At the r2SCAN+rVV10 level, MnS6F2 (space group No. 12) (ferromagnetic (110) planes stacked antiferromagnetically) shows a volume of 18.2 Å³ per atom.

According to r2SCAN, TmFe4Ge2 (space group No. 58) has a volume of 14.8 Å³ per atom.

According to r2SCAN, Mn3FeIr2 (space group Amm2) has a volume of 13.6 Å³ per atom.

According to r2SCAN, Ba4Bi3O11 (space group No. 38) has a volume of 18.3 Å³ per atom.

At the PET-MAD-S 1.6 (machine-learned potential) level, Sc2ZrZnC (space group No. 123) shows a volume of 17.9 Å³ per atom.

At the PBE0 level, Mg8Sc15VO32 (space group No. 166) shows a volume of 11.8 Å³ per atom.

According to PBEsol, GeSi5 (space group No. 13) has a volume of 20.4 Å³ per atom.

According to r2SCAN, AgSb5O13 (space group No. 63) has a volume of 12.8 Å³ per atom.

According to r2SCAN, Ba3LaO4 (space group No. 139) has a volume of 20.0 Å³ per atom.

At the HSE06 level, Mg2Zn3Al (space group R-3m) (-0.8% biaxial strain in the (0001) plane) shows a volume of 17.1 Å³ per atom.

At the vdW-DF-cx level, Ru2CuAl6 (space group No. 12) (ε_[100] = +2.4%, uniaxial) shows a volume of 14.1 Å³ per atom.

According to r2SCAN+SOC, PdAuAgIn (space group No. 119) has a volume of 17.3 Å³ per atom.

According to r2SCAN, Y5Pt2Bi (space group No. 140) has a volume of 26.2 Å³ per atom.

At the r2SCAN level, ZrCuZn (space group No. 187) shows a volume of 15.8 Å³ per atom.

At the r2SCAN+U level, CrF3 (space group No. 167) shows a volume of 11.6 Å³ per atom.

At the PET-OMat-S (machine-learned potential) level, Na2HgMnCl6 (space group No. 146) shows a volume of 24.8 Å³ per atom.